r2SCAN predicts that Ca2RhN2 in I4/mmm has a unit cell volume of 158.3 Å³ and a number of formula units Z of 2.

MS2 gives cubic FeAl2O4 in Fd-3m a unit cell volume of 538.2 Å³ and a number of formula units Z of 8.

PET-OMAD-S (machine-learned potential) predicts that cubic AlRe3 in Fm-3m has a unit cell volume (16 atoms) of 227.8 Å³.

MACE-MPA-0 (machine-learned potential) predicts that rhombohedral Ga2PSb in R-3m has a unit cell volume (hexagonal axes) of 244.1 Å³, a number of formula units Z of 3 and a volume per atom of 20.34 Å³.

HISS gives CaLaAsS in R3m a unit cell volume (hexagonal axes) of 322.3 Å³, a number of formula units Z of 3 and a volume per atom of 26.86 Å³.

PET-OMat-S (machine-learned potential) predicts that MnAu9Cu2 in P4/mmm has a unit cell volume of 201.0 Å³, a number of atoms in the cell of 12 and a volume per atom of 16.75 Å³.

PBEsol predicts that In2GaPSb2 in P-4m2 has a unit cell volume (Z = 2) of 352.3 Å³.

AM05 gives orthorhombic Cs4Au3Ag in Pmm2 a unit cell volume of 314.3 Å³, a number of atoms in the cell of 8 and a volume per atom of 39.29 Å³.

HSE06 predicts that rutile HfO2 in P42/mnm has a unit cell volume of 74.23 Å³, a number of formula units Z of 2 and a volume per atom of 12.37 Å³.

vdW-DF-cx gives monoclinic HfTaPd10 in C2/m a unit cell volume of 363.5 Å³ and a number of formula units Z of 2.

PBE predicts that orthorhombic ZrHfSe4 in Cmmm has a unit cell volume of 319.7 Å³ and a number of formula units Z of 2.

LDA predicts that KLaS2 in R-3m has a unit cell volume (hexagonal axes, 12 atoms) of 325.5 Å³ and a volume per atom of 27.13 Å³.

PET-OMat-S (machine-learned potential) predicts that monoclinic CoAl2Si2 in C2/m has a unit cell volume of 285.0 Å³, a number of atoms in the cell of 20 and a volume per atom of 14.25 Å³.

PBEsol predicts that wurtzite MnTe in P63mc (remark: not the ground state) has a unit cell volume of 122.5 Å³ and a number of atoms in the cell of 4.

r²SCAN+SOC gives La3ZnN3 in P4/mmm a unit cell volume (Z = 1) of 127.1 Å³.

r2SCAN gives monoclinic HfZr3B4 in Cm a unit cell volume of 214.4 Å³ and a number of formula units Z of 2.

LDA predicts that Ga2AlP2Sb in I-4m2 has a unit cell volume (Z = 2) of 268.6 Å³.

PBE predicts that trigonal YGaN2 in P3m1 has a unit cell volume of 60.85 Å³, a number of atoms in the cell of 4 and a volume per atom of 15.21 Å³.

r2SCAN gives hexagonal Sr2LaCu6 in P6/mmm a unit cell volume of 194.2 Å³, a number of atoms in the cell of 9 and a volume per atom of 21.58 Å³.

PET-OMat-S (machine-learned potential) predicts that tetragonal La2RuZn4 in P4/nmm has a unit cell volume (Z = 2) of 284.6 Å³ and a volume per atom of 20.33 Å³.

MACE-MPA-0 (machine-learned potential) gives double perovskite Ba2YRuO6 a unit cell volume (40 atoms) of 603.1 Å³.

r²SCAN+rVV10 gives triclinic KCu2F4 in P-1 a unit cell volume of 105.1 Å³ and a number of atoms in the cell of 7.

r2SCAN gives cubic ordered RbIn0.5Ga0.5F3 in Fm-3m a unit cell volume of 715.6 Å³ and a number of atoms in the cell of 40.

PBEsol gives SnO2 in Fd-3m a unit cell volume (Z = 16) of 716.9 Å³.

PET-OMat-S (machine-learned potential) predicts that MgScAu in P-62m (remark: doubtful: it relaxed to a cell whose proportions differ from the given one's by over 8%) has a unit cell volume (9 atoms) of 183.8 Å³ and a volume per atom of 20.43 Å³.

r2SCAN gives tetragonal Y3Cu2B2N3 in I4/mmm a unit cell volume of 247.4 Å³, a number of atoms in the cell of 20 and a volume per atom of 12.37 Å³.

r2SCAN gives orthorhombic ScIn2NpO8 in Cmmm a unit cell volume of 315.6 Å³, a number of formula units Z of 2 and a volume per atom of 13.15 Å³.

r2SCAN predicts that cubic Fe4AlSi3 in Im-3m has a unit cell volume of 1332 Å³ and a number of formula units Z of 16.

PET-OMAD-S (machine-learned potential) gives tetragonal Ti2PdRh5 in I4/mmm a unit cell volume of 220.6 Å³ and a number of atoms in the cell of 16.

HSE06 predicts that tetragonal Ba2TaPt4Si3 in P-4m2 has a unit cell volume of 199.2 Å³ and a number of atoms in the cell of 10.

r²SCAN+rVV10 gives monoclinic AgAuI2 in C2/m a unit cell volume of 261.3 Å³ and a number of atoms in the cell of 8.

r²SCAN+rVV10 gives rhombohedral Ge4As2Te7 in R-3m a unit cell volume (hexagonal axes) of 1055 Å³ and a number of formula units Z of 3.